DFT results

1. LaCoIrGe2 (I-4m2): r²SCAN occupation n_5d per Ir atom 8.1, band center ε_5d − E_F of occupied Ir states -3.11 eV, occupation n_4s per Ge atom 1.4, band center ε_4s − E_F of occupied Ge states -9.36 eV, occupation n_4p per Ge atom 2.9, band center ε_4p − E_F of occupied Ge states -3.61 eV
2. La6GeSe5 (#12): r²SCAN+rVV10 occupation n_5d per La atom 2.1, occupation n_4f per La atom 0.2, band center ε_4f − E_F of occupied La states -2.27 eV, occupation n_4s per Ge atom 1.3, band center ε_4s − E_F of occupied Ge states -7.92 eV, occupation n_4p per Ge atom 3.0
3. Ni15Al4Sn (P4/mmm): r²SCAN occupation n_3d per Ni atom 8.9, band center ε_3d − E_F of occupied Ni states -2.02 eV, occupation n_3p per Al atom 2.4, band center ε_3p − E_F of occupied Al states -4.34 eV, occupation n_5s per Sn atom 1.5, band center ε_5s − E_F of occupied Sn states -8.58 eV
4. CrMnCo2 (P4/mmm): r²SCAN occupation n_3d per Cr atom 5.0, band center ε_3d − E_F of occupied Cr states -2.52 eV, occupation n_3d per Mn atom 5.8, band center ε_3d − E_F of occupied Mn states -2.68 eV, occupation n_3d per Co atom 7.8, band center ε_3d − E_F of occupied Co states -2.39 eV
5. LaCuZn2 (F-43m): r²SCAN occupation n_5d per La atom 3.4, band center ε_5d − E_F of occupied La states -1.96 eV, occupation n_4f per La atom 0.2, band center ε_4f − E_F of occupied La states -1.56 eV, occupation n_3d per Cu atom 9.7, band center ε_3d − E_F of occupied Cu states -2.73 eV
6. SrLaAsTe (#160): r²SCAN+rVV10 occupation n_5d per La atom 1.9, occupation n_4f per La atom 0.2, occupied La 4f band centre relative to the VBM -0.85 eV, occupation n_4s per As atom 1.6, occupied As 4s band centre relative to the VBM -8.99 eV, occupation n_4p per As atom 4.4
7. HfRhIrZn (#216): r²SCAN occupation n_5d per Hf atom 3.1, band center ε_5d − E_F of occupied Hf states -3.59 eV, occupation n_4d per Rh atom 8.4, band center ε_4d − E_F of occupied Rh states -3.12 eV, occupation n_5d per Ir atom 8.2, band center ε_5d − E_F of occupied Ir states -3.26 eV
8. Ba5Ru2O10 (#20): r²SCAN occupation n_5p per Ba atom 5.9, occupied Ba 5p band centre relative to the VBM -11.32 eV, occupation n_4d per Ru atom 5.6, occupied Ru 4d band centre relative to the VBM -4.13 eV, occupation n_2p per O atom 5.1, occupied O 2p band centre relative to the VBM -2.45 eV
9. LuHfH4 (#123): r²SCAN occupation n_1s per H atom 1.1, band center ε_1s − E_F of occupied H states -6.54 eV
10. BiNiRhO6 (P42nm): r²SCAN+U occupation n_4d per Rh atom 6.7, occupied Rh 4d band centre relative to the VBM -3.87 eV, occupation n_2p per O atom 4.9, occupied O 2p band centre relative to the VBM -2.99 eV
11. MgHf3Pd4 (#123): r²SCAN occupation n_5d per Hf atom 2.9, band center ε_5d − E_F of occupied Hf states -2.87 eV, occupation n_4d per Pd atom 9.2, band center ε_4d − E_F of occupied Pd states -3.96 eV
12. Cs2NaUCl6 (Fm-3m): r²SCAN+U occupation n_5p per Cs atom 6.0, occupied Cs 5p band centre relative to the VBM -9.32 eV, occupation n_6d per U atom 1.7, occupation n_5f per U atom 3.3, occupied U 5f band centre relative to the VBM -0.13 eV, occupation n_3p per Cl atom 5.6
13. WCo7 (#225): r²SCAN occupation n_5d per W atom 5.0, band center ε_5d − E_F of occupied W states -4.08 eV, occupation n_3d per Co atom 7.8, band center ε_3d − E_F of occupied Co states -2.64 eV
14. La6P5F (C2/m): r²SCAN+rVV10 occupation n_5d per La atom 1.9, band center ε_5d − E_F of occupied La states -2.90 eV, occupation n_4f per La atom 0.2, band center ε_4f − E_F of occupied La states -2.14 eV, occupation n_3p per P atom 3.8, band center ε_3p − E_F of occupied P states -2.49 eV
15. CaScZn4 (#216): r²SCAN occupation n_3d per Sc atom 2.2, band center ε_3d − E_F of occupied Sc states -1.28 eV, occupation n_3d per Zn atom 10, band center ε_3d − E_F of occupied Zn states -7.36 eV
16. Er3CoSi3 (#12): r²SCAN occupation n_5d per Er atom 2.2, band center ε_5d − E_F of occupied Er states -2.43 eV, occupation n_3d per Co atom 7.9, band center ε_3d − E_F of occupied Co states -1.97 eV, occupation n_3p per Si atom 3.0, band center ε_3p − E_F of occupied Si states -3.01 eV